First-principles data

beta-La by PBEsol => unit cell volume (4 atoms) 135.2 Å³
Ba4Te3SeS4 in Cm by r2SCAN+D3(BJ) => unit cell volume 782.0 Å³, number of formula units Z 2